DFT results

Calculations on Sr3Ru4Ga4 [I-43m] with DFT (r2SCAN) yield a bulk modulus B of 88 GPa.